Computed values

According to r²SCAN, Pd₄AgSe in P2₁/m has a resistivity times mean free path along worst axis of 26.3 ×10⁻¹⁶ Ω m².